DFT results

* LaPd$_4$Cu (space group No. 65): PET-OMat-S (machine-learned potential) unit cell volume (Z = 2) 217.9 Å³
* Cs$_2$PdAg$_2$ (space group No. 71): DFT-r2SCAN cell volume 316.9 Å³, number of formula units Z 2
* In$_4$SnSiO$_{10}$ (space group No. 38): DFT-r2SCAN unit cell volume (32 atoms) 420.9 Å³, volume per atom 13.15 Å³
* ZnBeGe$_2$N$_4$ (space group No. 31): DFT-HSE06 unit cell volume (16 atoms) 162.6 Å³
* barium disilicate (space group No. 15): DFT-r2SCAN volume of the conventional unit cell 1465 Å³, number of atoms in the cell 96
* PbSi$_2$C$_3$ (space group No. 156): PBEsol+D3 unit cell volume 76.80 Å³, number of formula units Z 1
* AgGaS2 (space group R3m): DFT-PBEsol volume of the conventional unit cell (hexagonal axes, Z = 3) 222.7 Å³
* Zn2SnGeAs4 (space group I-4): DFT-r2SCAN unit-cell volume (16 atoms) 382.4 Å³
* La2AuC2 (space group C2/c): DFT-r2SCAN cell volume V (20 atoms) 437.0 Å³, volume per atom 21.85 Å³
* zirconium titanate (space group No. 12): rigid-ion Morse (force field) volume of the unit cell (24 atoms) 312.2 Å³
* Cs$_4$AuI$_2$Cl (space group No. 10): PBEsol+D3 cell volume V 386.2 Å³, number of atoms in the cell 8
* lithium hexafluorotitanate (space group No. 225): vdW-DF2 unit cell volume 461.9 Å³, number of formula units Z 4, volume per atom 12.83 Å³